According to HSE06, the XPS In 3d5/2 signal of ordered In0.75Al0.25Sb (P-43m, no. 215) has a binding energy relative to the valence band maximum of 441.44 eV.
At the HSE06 level, the XPS Bi 4f7/2 signal of BiFeO3 (R3m, no. 160) shows a binding energy relative to the valence band maximum of 155.28 eV.
At the HSE06 level, the XPS Tl 4f7/2 signal of TlAgTeO3 (Iba2, no. 45) shows a binding energy relative to the valence band maximum of 115.25 eV.
At the r2SCAN level, the XPS O 1s signal of Ca6SnO8 (Fm-3m, no. 225) (reference: IrO2, in space group 136) shows a binding energy relative to the valence band maximum of 527.49 eV, a ΔBE of -2.51 eV, an initial-state shift of -4.29 eV and a final-state screening contribution to the chemical shift of 1.78 eV.
At the r2SCAN level, the XPS O 1s signal of orthorhombic perovskite LaGaO3 (reference: IrO2, in space group 136) shows a binding energy relative to the valence band maximum of 527.79 eV, a ΔBE of -2.21 eV, an initial-state shift of -3.69 eV and a final-state screening contribution to the chemical shift of 1.47 eV.
At the r2SCAN level, the Y 3d core level of YCuO3 (Pbcm) (reference: yttrium, in space group 194) shows a binding energy relative to the valence band maximum of 154.93 eV, a ΔBE of -0.87 eV, an initial-state shift of -3.00 eV and a final-state screening contribution to the chemical shift of 2.13 eV.
According to HSE06, the XPS Ca 2p3/2 signal of Ca2FeN2 (C2/m, no. 12) has a binding energy relative to the valence band maximum of 343.93 eV.
According to HSE06, the XPS Lu 4d5/2 signal of beta-Lu2Si2O7 has a binding energy relative to the valence band maximum of 187.99 eV.
According to r2SCAN, the XPS O 1s signal of Zn(H2PO2)2 (Pmma, no. 51) (reference: IrO2, in space group 136) has a binding energy relative to the valence band maximum of 529.44 eV, a ΔBE of -0.56 eV, an initial-state shift of -3.30 eV and a final-state screening contribution to the chemical shift of 2.73 eV.
At the HSE06 level, the XPS Mo 3d5/2 signal of monoclinic Gd2MoO6 shows a binding energy relative to the valence band maximum of 229.58 eV.
According to r2SCAN, the XPS Ge 3d signal of ordered Sn0.75Ge0.25O2 (Immm, no. 71) (reference: germanium, in space group 227) has a binding energy relative to the valence band maximum of 29.46 eV, a ΔBE of 0.10 eV, an initial-state shift of -0.82 eV and a final-state screening contribution to the chemical shift of 0.92 eV.
At the HSE06 level, the U 4f7/2 core level of C2H3O7PU (P21/c) shows a binding energy relative to the valence band maximum of 376.83 eV.
At the HSE06 level, the Cu 2p3/2 core level of Cu2ZnSnS4 (I-4) shows a binding energy relative to the valence band maximum of 929.45 eV.
According to r2SCAN, the XPS Te 3d signal of ordered ZnTe0.25Se0.75 (P-43m, no. 215) (reference: NiTe2, in space group 164) has a binding energy relative to the valence band maximum of 572.00 eV, a ΔBE of -0.62 eV, an initial-state shift of -1.77 eV and a final-state screening contribution to the chemical shift of 1.15 eV.
According to r2SCAN, the XPS Ag 3d signal of kesterite Ag2ZnSiSe4 (reference: silver, in space group 225) has a binding energy relative to the valence band maximum of 367.38 eV, a ΔBE of -0.92 eV, an initial-state shift of -1.88 eV and a final-state screening contribution to the chemical shift of 0.96 eV.
According to HSE06, the O 1s core level of GdAlO3 perovskite (Pnma) has a binding energy relative to the valence band maximum of 526.54 eV.